We ran r2SCAN on trigonal CuCrRuO6 (space group #163) and found that its convex hull distance ΔE_hull is 133 meV/atom, its cohesive energy per atom is 4.64 eV atom⁻¹, its N(EF) is 0.26 per eV per atom, its bare Sommerfeld coefficient is 5.40 mJ/(mol K²) and its D_calc is 5.80 g/cc.

We ran r2SCAN on Cu2AgGa8 (space group C2/m) and found that its convex hull distance ΔE_hull is 144 meV/atom, its cohesive energy per atom is 2.95 eV atom⁻¹, its N(EF) is 0.34 per eV per atom, its bare Sommerfeld coefficient is 8.9 mJ/(mol K²) and its D_calc is 6.87 g/cc.

We ran r2SCAN on rhombohedral Fe2Ni2Ga (space group #166) and found that its convex hull distance ΔE_hull is 50 meV/atom, its cohesive energy per atom is 4.46 eV atom⁻¹, its N(EF) is 0.83 per eV per atom, its bare Sommerfeld coefficient is 9.85 mJ/(mol K²) and its D_calc is 8.52 g/cc.

We ran r2SCAN on AgMnTe2 (space group R-3m) and found that its convex hull distance ΔE_hull is 41 meV/atom, its cohesive energy per atom is 2.96 eV atom⁻¹, its N(EF) is 0.27 per eV per atom, its bare Sommerfeld coefficient is 2.60 mJ/(mol K²), its D_calc is 7.05 g/cc and its ΔHf (incl. SOC) is -0.296 eV atom⁻¹.

We ran r2SCAN on orthorhombic Ca2ZnSn (space group #38) and found that its convex hull distance ΔE_hull is 98 meV/atom, its cohesive energy per atom is 2.74 eV atom⁻¹, its N(EF) is 0.49 per eV per atom, its bare Sommerfeld coefficient is 4.64 mJ/(mol K²), its D_calc is 3.83 g/cc and its ΔHf (incl. SOC) is -0.522 eV atom⁻¹.

We ran r2SCAN on BaSr6Ca2 (space group C2/m) and found that its convex hull distance ΔE_hull is 27 meV/atom, its cohesive energy per atom is 1.87 eV atom⁻¹, its N(EF) is 0.85 per eV per atom, its bare Sommerfeld coefficient is 18.00 mJ/(mol K²) and its D_calc is 2.51 g/cc.

We ran r2SCAN+rVV10 on hexagonal RbUSe2 (space group #194) and found that its convex hull distance ΔE_hull is 0.0 meV/atom, its cohesive energy per atom is 4.67 eV atom⁻¹, its N(EF) is 0.09 per eV per atom, its bare Sommerfeld coefficient is 0.84 mJ/(mol K²), its D_calc is 6.30 g/cc and its ΔHf (incl. SOC) is -1.589 eV atom⁻¹.

We ran r2SCAN on antiperovskite Ni3PdN and found that its convex hull distance ΔE_hull is 0.0 meV/atom, its cohesive energy per atom is 4.58 eV atom⁻¹, its N(EF) is 1.20 per eV per atom, its bare Sommerfeld coefficient is 14.10 mJ/(mol K²) and its D_calc is 9.22 g/cc.

When Ca6Ni2In (space group Immm) is calculated with r2SCAN, the convex hull distance ΔE_hull is 58 meV/atom, the cohesive energy per atom is 2.86 eV atom⁻¹, the N(EF) is 0.57 per eV per atom, the bare Sommerfeld coefficient is 12.15 mJ/(mol K²) and the D_calc is 3.05 g/cc.

We ran r2SCAN on Sr4CuGa3 (space group Pmm2) and found that its convex hull distance ΔE_hull is 43 meV/atom, its cohesive energy per atom is 2.81 eV atom⁻¹, its N(EF) is 0.75 per eV per atom, its bare Sommerfeld coefficient is 14.08 mJ/(mol K²) and its D_calc is 4.24 g/cc.

When hexagonal Zr5Sn3S (space group #193) is calculated with r2SCAN, the convex hull distance ΔE_hull is 0.0 meV/atom, the cohesive energy per atom is 5.56 eV atom⁻¹, the N(EF) is 0.40 per eV per atom, the bare Sommerfeld coefficient is 8.55 mJ/(mol K²), the D_calc is 7.38 g/cc and the ΔHf (incl. SOC) is -0.986 eV atom⁻¹.

We ran r2SCAN on monoclinic Cs3ZnF6 (space group #12) and found that its convex hull distance ΔE_hull is 6 meV/atom, its cohesive energy per atom is 3.49 eV atom⁻¹, its N(EF) is 0.50 per eV per atom, its bare Sommerfeld coefficient is 11.8 mJ/(mol K²) and its D_calc is 4.65 g/cc.

When monoclinic Ta2NiAs (space group #11) is calculated with r2SCAN, the convex hull distance ΔE_hull is 29 meV/atom, the cohesive energy per atom is 6.32 eV atom⁻¹, the N(EF) is 0.47 per eV per atom, the bare Sommerfeld coefficient is 4.40 mJ/(mol K²), the D_calc is 13.57 g/cc and the ΔHf (incl. SOC) is -0.459 eV atom⁻¹.

When Ca2CoPtO6 (space group P-1) is calculated with r2SCAN+U, the convex hull distance ΔE_hull is 98 meV/atom, the N(EF) is 0.52 per eV per atom, the bare Sommerfeld coefficient is 12.1 mJ/(mol K²), the D_calc is 6.28 g/cc and the ΔHf (incl. SOC) is -1.873 eV atom⁻¹.

We ran r2SCAN on tetragonal BaAg6Ge2 (space group #123) and found that its convex hull distance ΔE_hull is 41 meV/atom, its cohesive energy per atom is 3.17 eV atom⁻¹, its N(EF) is 0.30 per eV per atom, its bare Sommerfeld coefficient is 6.39 mJ/(mol K²) and its D_calc is 8.34 g/cc.

When orthorhombic Ca5Al (space group #65) is calculated with r2SCAN, the convex hull distance ΔE_hull is 81 meV/atom, the cohesive energy per atom is 2.37 eV atom⁻¹, the N(EF) is 0.75 per eV per atom, the bare Sommerfeld coefficient is 10.62 mJ/(mol K²) and the D_calc is 1.79 g/cc.